Simulation summary

r2SCAN run on TaCoP (P-62m) finished: crystallographic density D_x = 11.88 g/cm3, E_hull (compound itself excluded from the hull) = 81 meV/atom, cohesive energy (E_coh) = 6.07 eV/atom, DOS(E_F) = 0.56 per eV per atom
r2SCAN run on Cs₂IrNa₂O₄ (C2/m, no. 12) finished: maximum local magnetic moment = 1.19 Bohr magnetons